{"formula": "ScAlV2O6", "sg": "P1", "xc": "r2SCAN+U", "EFG V_zz (Sc) [×10²¹ V/m²]": 2.07, "EFG asymmetry (Sc)": 0.09, "Sc quadrupolar coupling magnitude [MHz]": 11.0, "highest Sc NQR frequency [MHz]": 2.35, "EFG V_zz (Al) [×10²¹ V/m²]": 0.60, "EFG asymmetry (Al)": 0.40}
{"formula": "YSc2ZrO", "sg": "P4/mmm", "xc": "DFT (r2SCAN)", "EFG V_zz (Y) [×10²¹ V/m²]": -4.29, "EFG asymmetry (Y)": 0.25, "EFG V_zz (Sc) [×10²¹ V/m²]": -2.76, "EFG asymmetry (Sc)": 0.08, "Sc quadrupolar coupling magnitude [MHz]": 14.7, "highest Sc NQR frequency [MHz]": 3.14}
{"formula": "tetragonal HfZnZr₂", "sg": "P4/mmm", "xc": "DFT (r2SCAN)", "EFG V_zz (Hf) [×10²¹ V/m²]": 0.31, "EFG asymmetry (Hf)": 0.00, "Hf quadrupolar coupling magnitude [MHz]": 24.9, "highest Hf NQR frequency [MHz]": 5.34, "EFG V_zz (Zr) [×10²¹ V/m²]": -0.39, "EFG asymmetry (Zr)": 0.00}
{"formula": "SrPd2AsH", "sg": "Cmcm", "xc": "DFT (r2SCAN)", "EFG V_zz (Sr) [×10²¹ V/m²]": 3.09, "EFG asymmetry (Sr)": 0.22, "Sr quadrupolar coupling magnitude [MHz]": 22.8, "highest Sr NQR frequency [MHz]": 3.78, "EFG V_zz (As) [×10²¹ V/m²]": -3.24, "EFG asymmetry (As)": 0.18}
{"formula": "RbTlSO4", "sg": "Cmcm", "xc": "DFT (r2SCAN)", "EFG V_zz (S) [×10²¹ V/m²]": -0.78, "EFG asymmetry (S)": 0.87, "S quadrupolar coupling magnitude [MHz]": 1.31, "highest S NQR frequency [MHz]": 0.732}
{"formula": "triclinic F₁₁OV₄", "sg": "P1", "xc": "r2SCAN+U", "EFG V_zz (O) [×10²¹ V/m²]": -0.63, "EFG asymmetry (O)": 0.46, "O quadrupolar coupling magnitude [MHz]": 0.391, "highest O NQR frequency [MHz]": 0.113}
{"formula": "tetragonal MgO₆OsRh", "sg": "P4₂nm", "xc": "DFT (r2SCAN)", "EFG V_zz (Mg) [×10²¹ V/m²]": 0.46, "EFG asymmetry (Mg)": 0.68, "Mg quadrupolar coupling magnitude [MHz]": 2.23, "highest Mg NQR frequency [MHz]": 0.620, "EFG V_zz (Rh) [×10²¹ V/m²]": -1.82}
{"formula": "tetragonal Cu₄Sc₃Y", "sg": "P4/mmm", "xc": "DFT (r2SCAN)", "EFG V_zz (Y) [×10²¹ V/m²]": -0.88, "EFG asymmetry (Y)": 0.00, "EFG V_zz (Cu) [×10²¹ V/m²]": 1.19, "EFG asymmetry (Cu)": 0.15, "Cu quadrupolar coupling magnitude [MHz]": 6.34, "highest Cu NQR frequency [MHz]": 3.18}
{"formula": "Ca2Pt3CuGe4", "sg": "P-4m2", "xc": "DFT (r2SCAN)", "EFG V_zz (Ca) [×10²¹ V/m²]": 0.99, "EFG asymmetry (Ca)": 0.44, "Ca quadrupolar coupling magnitude [MHz]": 0.981, "highest Ca NQR frequency [MHz]": 0.206, "EFG V_zz (Cu) [×10²¹ V/m²]": 1.31, "EFG asymmetry (Cu)": 0.00}
{"formula": "tetragonal Br₅Cd₂Cl₂Cs₃", "sg": "I4/mmm", "xc": "r2SCAN+rVV10", "EFG V_zz (Cd) [×10²¹ V/m²]": -2.91, "EFG asymmetry (Cd)": 0.00, "EFG V_zz (Cl) [×10²¹ V/m²]": 8.00, "EFG asymmetry (Cl)": 0.00, "Cl quadrupolar coupling magnitude [MHz]": 15.8, "highest Cl NQR frequency [MHz]": 7.90}
{"formula": "triclinic NiO₇P₂Zn", "sg": "P1̄", "xc": "r2SCAN+U", "EFG V_zz (Zn) [×10²¹ V/m²]": -4.05, "EFG asymmetry (Zn)": 0.67, "Zn quadrupolar coupling magnitude [MHz]": 12.0, "highest Zn NQR frequency [MHz]": 3.34, "EFG V_zz (Ni) [×10²¹ V/m²]": 7.77, "EFG asymmetry (Ni)": 0.06}
{"formula": "orthorhombic AgCaCu₁₀", "sg": "Pmmm", "xc": "DFT (r2SCAN)", "EFG V_zz (Ca) [×10²¹ V/m²]": 2.37, "EFG asymmetry (Ca)": 0.11, "Ca quadrupolar coupling magnitude [MHz]": 2.34, "highest Ca NQR frequency [MHz]": 0.500, "EFG V_zz (Ag) [×10²¹ V/m²]": 4.69, "EFG asymmetry (Ag)": 0.01}
{"formula": "EuBeH4", "sg": "Pnma", "xc": "DFT (r2SCAN)", "EFG V_zz (Eu) [×10²¹ V/m²]": -3.93, "EFG asymmetry (Eu)": 0.60, "Eu quadrupolar coupling magnitude [MHz]": 85.8, "highest Eu NQR frequency [MHz]": 24.3, "EFG V_zz (Be) [×10²¹ V/m²]": -0.15, "EFG asymmetry (Be)": 0.27}
{"formula": "orthorhombic Co₆MgZr₅", "sg": "Immm", "xc": "DFT (r2SCAN)", "EFG V_zz (Mg) [×10²¹ V/m²]": -0.19, "EFG asymmetry (Mg)": 0.25, "Mg quadrupolar coupling magnitude [MHz]": 0.935, "highest Mg NQR frequency [MHz]": 0.277}
{"formula": "monoclinic Nb₂S₄Se₂W", "sg": "Cm", "xc": "r2SCAN+rVV10", "EFG V_zz (Nb) [×10²¹ V/m²]": -5.99, "EFG asymmetry (Nb)": 0.14, "Nb quadrupolar coupling magnitude [MHz]": 46.3, "highest Nb NQR frequency [MHz]": 7.71, "EFG V_zz (W) [×10²¹ V/m²]": -18.2, "EFG asymmetry (W)": 0.08}
{"formula": "tetragonal Cl₄NaTl", "sg": "I4₁/a", "xc": "r2SCAN+rVV10", "EFG V_zz (Cl) [×10²¹ V/m²]": 19.9, "EFG asymmetry (Cl)": 0.09, "Cl quadrupolar coupling magnitude [MHz]": 39.4, "highest Cl NQR frequency [MHz]": 19.7}
{"formula": "tetragonal AsCGeSc₄", "sg": "I4mm", "xc": "DFT (r2SCAN)", "EFG V_zz (Ge) [×10²¹ V/m²]": -5.32, "EFG asymmetry (Ge)": 0.00, "Ge quadrupolar coupling magnitude [MHz]": 25.2, "highest Ge NQR frequency [MHz]": 4.20, "EFG V_zz (C) [×10²¹ V/m²]": 0.86, "EFG asymmetry (C)": 0.00}
{"formula": "monoclinic AuLaPdSn₂", "sg": "P2₁/m", "xc": "DFT (r2SCAN)", "EFG V_zz (La) [×10²¹ V/m²]": 3.40, "EFG asymmetry (La)": 0.09, "La quadrupolar coupling magnitude [MHz]": 16.9, "highest La NQR frequency [MHz]": 3.63, "EFG V_zz (Pd) [×10²¹ V/m²]": -1.06, "EFG asymmetry (Pd)": 0.61}
{"formula": "Ba3InAl2O8", "sg": "C2/m", "xc": "DFT (r2SCAN)", "EFG V_zz (In) [×10²¹ V/m²]": 5.27, "EFG asymmetry (In)": 0.67, "In quadrupolar coupling magnitude [MHz]": 98.3, "highest In NQR frequency [MHz]": 15.8, "EFG V_zz (Al) [×10²¹ V/m²]": -0.72, "EFG asymmetry (Al)": 0.15}
{"formula": "stannite-type CoCu₂GeSe₄", "xc": "DFT (r2SCAN)", "EFG V_zz (Cu) [×10²¹ V/m²]": -1.30, "EFG asymmetry (Cu)": 0.05, "Cu quadrupolar coupling magnitude [MHz]": 6.94, "highest Cu NQR frequency [MHz]": 3.47, "EFG V_zz (Co) [×10²¹ V/m²]": 3.19, "EFG asymmetry (Co)": 0.02}
{"formula": "orthorhombic Ga₃Ni₄Sr₂", "sg": "Cmce", "xc": "DFT (r2SCAN)", "EFG V_zz (Sr) [×10²¹ V/m²]": 2.45, "EFG asymmetry (Sr)": 0.14, "Sr quadrupolar coupling magnitude [MHz]": 18.1, "highest Sr NQR frequency [MHz]": 3.01}
{"formula": "hexagonal BaLa₃S₄", "sg": "P6₃/mmc", "xc": "r2SCAN+rVV10", "EFG V_zz (Ba) [×10²¹ V/m²]": -9.18, "EFG asymmetry (Ba)": 0.00, "Ba quadrupolar coupling magnitude [MHz]": 52.4, "highest Ba NQR frequency [MHz]": 26.2}
{"formula": "trigonal AgAl₂Br₈K", "sg": "P3̄", "xc": "r2SCAN+rVV10", "EFG V_zz (Al) [×10²¹ V/m²]": -0.071, "EFG asymmetry (Al)": 0.00, "Al quadrupolar coupling magnitude [MHz]": 0.253, "highest Al NQR frequency [MHz]": 0.076}
{"formula": "monoclinic C₁₆H₁₄N₂O₄S", "sg": "P2₁", "xc": "r2SCAN+rVV10", "EFG V_zz (S) [×10²¹ V/m²]": 5.19, "EFG asymmetry (S)": 0.13, "S quadrupolar coupling magnitude [MHz]": 8.71, "highest S NQR frequency [MHz]": 4.37}
{"formula": "monoclinic Ba₂Rb₃Te₆U", "sg": "C2/m", "xc": "r2SCAN+rVV10", "EFG V_zz (Ba) [×10²¹ V/m²]": 3.52, "EFG asymmetry (Ba)": 0.17, "Ba quadrupolar coupling magnitude [MHz]": 20.1, "highest Ba NQR frequency [MHz]": 10.1}
{"formula": "monoclinic Cl₂I₄TiTl₂", "sg": "C2/m", "xc": "r2SCAN+rVV10", "EFG V_zz (Tl) [×10²¹ V/m²]": -3.50, "EFG asymmetry (Tl)": 0.06, "EFG V_zz (Ti) [×10²¹ V/m²]": -6.67, "EFG asymmetry (Ti)": 0.02, "Ti quadrupolar coupling magnitude [MHz]": 39.9, "highest Ti NQR frequency [MHz]": 8.54}
{"formula": "monoclinic IrSnTe", "sg": "P2₁/c", "xc": "DFT (r2SCAN)", "EFG V_zz (Sn) [×10²¹ V/m²]": -33.7, "EFG asymmetry (Sn)": 0.27, "EFG V_zz (Te) [×10²¹ V/m²]": -13.2, "EFG asymmetry (Te)": 0.54}
{"formula": "Ti9ZnBi2", "sg": "P4/mmm", "xc": "DFT (r2SCAN)", "EFG V_zz (Zn) [×10²¹ V/m²]": 0.44, "EFG asymmetry (Zn)": 0.82, "Zn quadrupolar coupling magnitude [MHz]": 1.28, "highest Zn NQR frequency [MHz]": 0.350, "EFG V_zz (Bi) [×10²¹ V/m²]": 11.0, "EFG asymmetry (Bi)": 0.28}
{"formula": "cubic K₂LaO₆Pu", "sg": "Fm3̄m", "xc": "r2SCAN+U", "EFG V_zz (O) [×10²¹ V/m²]": 4.69, "EFG asymmetry (O)": 0.00, "O quadrupolar coupling magnitude [MHz]": 2.90, "highest O NQR frequency [MHz]": 0.871}
{"formula": "TiRhIrCu", "sg": "Pmmm", "xc": "DFT (r2SCAN)", "EFG V_zz (Cu) [×10²¹ V/m²]": -1.73, "EFG asymmetry (Cu)": 0.50, "Cu quadrupolar coupling magnitude [MHz]": 9.20, "highest Cu NQR frequency [MHz]": 4.79}
{"formula": "orthorhombic Al₅PdSc₆", "sg": "Cmmm", "xc": "DFT (r2SCAN)", "EFG V_zz (Pd) [×10²¹ V/m²]": -1.34, "EFG asymmetry (Pd)": 0.12, "Pd quadrupolar coupling magnitude [MHz]": 21.4, "highest Pd NQR frequency [MHz]": 6.41}
{"formula": "YF3", "sg": "Cmcm", "xc": "DFT (r2SCAN)", "EFG V_zz (Y) [×10²¹ V/m²]": 6.08, "EFG asymmetry (Y)": 0.24}